Simulation summary

With hybrid DFT (HSE06), we obtain for Mg3VH7 (P63/mmc) a theoretical single-spin-channel band gap of 3.52 eV.

Calculations on Mg₁₂InSn₃ (P4/mmm) with DFT (r2SCAN) yield an interband imaginary permittivity ε″ at 0.5 eV of 43, an interband imaginary permittivity ε″ at 0.75 eV of 18, an interband imaginary permittivity ε″ at 1 eV of 23, an interband imaginary permittivity ε″ at 1.25 eV of 47, an interband imaginary permittivity ε″ at 1.5 eV of 30 and an interband imaginary permittivity ε″ at 2 eV of 40.

Calculations on Mg₀.₃₆Al₀.₃₃Si₀.₃₁O₁.₄₈ glass with r²SCAN+rVV10 (remark: a learned potential made the glass; this method failed its lab check; its conductivities tend to be low) yield a κ_AF(600 K) of 1.45 W/mK.

With DFT (LDA), we obtain for Te2O2SeS (Pm) (+2% biaxial strain in the (001) plane) an effective mass of electrons of 0.27 m_0.